Computed values

Compound & Theory & Remark & Result \\
\hline
P63/mmc Ti2AlC(0001) on Fm-3m YSe(100) & r²SCAN+rVV10 & - & interfacial work of separation 2.17 J/m2; shortest interatomic distance across the interface 2.60 Å; work function of Ti2AlC minus that of YSe 2.06 eV \\
Pd(001) on LiF(001) (rock salt structure) & r²SCAN+rVV10 & this method failed a lab check: a work of adhesion's change between two substrates & interfacial work of separation 0.49 J/m2; adhesion work (no more than twice the surface energy of the metal) 0.49 J/m2; equilibrium contact angle 140 ° \\
cubic Ta3Al2C(100) on cubic YbHg(100) & r²SCAN+rVV10 & - & interfacial work of separation 2.67 J/m2; shortest interatomic distance across the interface 2.43 Å; work function of Ta3Al2C minus that of YbHg 0.851 eV \\
orthorhombic Ca2SiO4(010) on rhombohedral Ga2O3(01-12) & r²SCAN+rVV10 & - & interfacial work of separation 1.50 J/m2; shortest interatomic distance across the interface 1.95 Å; interfacial dipole shift -1.80 eV \\
Pm-3m KZnF3(100) on I41/amd ZrSiO4(110) & r²SCAN+rVV10 & - & interfacial work of separation 1.20 J/m2; shortest interatomic distance across the interface 1.93 Å; interfacial dipole shift -1.23 eV \\
trigonal Sb2Te(0001) on orthorhombic Ca2SnO4(010) & r²SCAN+rVV10 & this method failed a lab check: work of separation & interfacial work of separation 0.525 J/m2 \\
cubic Rb2PtCl6(100) on cubic YN(100) & r²SCAN+rVV10 & - & interfacial work of separation 0.283 J/m2; shortest interatomic distance across the interface 2.81 Å; interfacial dipole shift 0.401 eV \\
hexagonal NbSe2(0001) on InSe(0001) [P63/mmc] & r²SCAN+rVV10 & this method failed a lab check: work of separation & interfacial work of separation 0.273 J/m2 \\
hexagonal Ti2AlC(0001) on tetragonal CuGaSe2(110) & r²SCAN+rVV10 & this method failed a lab check: work of separation & interfacial work of separation 2.96 J/m2 \\
tetragonal Tb2O2Te(103) on rhombohedral KErS2(10-14) & r²SCAN+rVV10 & - & interfacial work of separation 1.24 J/m2; shortest interatomic distance across the interface 2.20 Å; interfacial dipole shift 0.67 eV \\
F-43m BP(110) on F-43m YNiSb(110) & r²SCAN+rVV10 & - & interfacial work of separation 2.08 J/m2; shortest interatomic distance across the interface 2.16 Å; interfacial dipole shift 1.84 eV \\
trigonal Sm2O2S(0001) on TiO2(110) [P42/mnm], coincidence cell 2 & r²SCAN+rVV10 & - & interfacial work of separation 0.467 J/m2; shortest interatomic distance across the interface 2.53 Å; interfacial dipole shift 0.207 eV \\
cubic V3Si(100) on hexagonal V2AlC(0001) & r²SCAN+rVV10 & - & interfacial work of separation 4.86 J/m2; shortest interatomic distance across the interface 2.40 Å; work function of V3Si minus that of V2AlC -0.54 eV \\
hexagonal WC(10-10) on orthorhombic SrHfO3(010) & r²SCAN+rVV10 & this method failed a lab check: work of separation & interfacial work of separation 1.48 J/m2 \\
α-Ga(111) on phase III KNO3(11-20) & r²SCAN+rVV10 & this method failed a lab check: work of separation & interfacial work of separation 0.333 J/m2 \\
rhombohedral KPrO2(10-14) on cubic ZnS(110) & r²SCAN+rVV10 & - & interfacial work of separation 0.673 J/m2; shortest interatomic distance across the interface 1.95 Å; interfacial dipole shift -2.79 eV \\
β-NaN3(11-20) on hexagonal MoSe2(0001), coincidence cell 2 & r²SCAN+rVV10 & - & interfacial work of separation 0.225 J/m2; shortest interatomic distance across the interface 3.19 Å; interfacial dipole shift -0.0850 eV \\
fcc Pd(100) on cubic LaS(100) & r²SCAN+rVV10 & - & interfacial work of separation 2.94 J/m2; shortest interatomic distance across the interface 2.48 Å; work function of Pd minus that of LaS 3.09 eV \\
Pm-3m NiAl(111) on R-3 CrGeTe3(0001) & r²SCAN+rVV10 & this method failed a lab check: work of separation & interfacial work of separation 1.45 J/m2 \\
P63mc GaN(11-20) on Pca21 HfO2(210) & r²SCAN+rVV10 & - & interfacial work of separation 1.67 J/m2; shortest interatomic distance across the interface 1.90 Å; interfacial dipole shift 0.59 eV \\
tetragonal Zr5Te4(110) on α-Mg3Sb2(0001) & r²SCAN+rVV10 & this method failed a lab check: work of separation & interfacial work of separation 0.69 J/m2 \\
rhombohedral Zr3O(0001) on cubic HfO2(111) & r²SCAN+rVV10 & this method failed a lab check: work of separation & interfacial work of separation 2.40 J/m2 \\
tetragonal CdZnTe2(100) [zincblende (110)] on monoclinic SrAl4O7(001) & r²SCAN+rVV10 & - & interfacial work of separation 0.86 J/m2; shortest interatomic distance across the interface 1.91 Å; interfacial dipole shift 0.76 eV \\
tetragonal Zr2Ni(101) on hexagonal MoS2(0001) & r²SCAN+rVV10 & this method failed a lab check: work of separation & interfacial work of separation 1.60 J/m2 \\
orthorhombic Sc2Te3(001) on tetragonal AgInSe2(110) & r²SCAN+rVV10 & - & interfacial work of separation 0.86 J/m2; shortest interatomic distance across the interface 2.74 Å; interfacial dipole shift -0.19 eV \\
tetragonal LaOF(101) on cubic GaAs(111)B, coincidence cell 2 & r²SCAN+rVV10 & - & interfacial work of separation 0.874 J/m2; shortest interatomic distance across the interface 1.82 Å; interfacial dipole shift -1.23 eV \\
cubic AuZn(110) on orthorhombic VB(010) & r²SCAN+rVV10 & - & interfacial work of separation 3.31 J/m2; shortest interatomic distance across the interface 2.46 Å; work function of AuZn minus that of VB 0.991 eV \\
Cu(111) on B-ended W2B(001) (CuAl2 structure) & r²SCAN+rVV10 & - & interfacial work of separation 3.51 J/m2; adhesion work (no more than twice the surface energy of the metal) 3.51 J/m2; equilibrium contact angle 27 °; interlayer distance at the interface 1.57 Å \\
bcc Na(100) on hexagonal Pt2Si3(10-10), coincidence cell 2 & r²SCAN+rVV10 & - & interfacial work of separation 1.52 J/m2; shortest interatomic distance across the interface 2.95 Å; work function of Na minus that of Pt2Si3 -2.33 eV \\
cubic C(100) on ferroelectric orthorhombic HfO2(100) & r²SCAN+rVV10 & - & interfacial work of separation 2.95 J/m2; shortest interatomic distance across the interface 1.43 Å; interfacial dipole shift 1.40 eV \\
hexagonal NbSe2(0001) on hexagonal NbN(10-10) & r²SCAN+rVV10 & - & interfacial work of separation 0.506 J/m2; shortest interatomic distance across the interface 3.11 Å; work function of NbSe2 minus that of NbN 0.147 eV \\
hexagonal NiAs(10-10) on orthorhombic Cu2GeTe3(010), coincidence cell 2 & r²SCAN+rVV10 & - & interfacial work of separation 0.678 J/m2; shortest interatomic distance across the interface 2.39 Å; work function of NiAs minus that of Cu2GeTe3 0.425 eV \\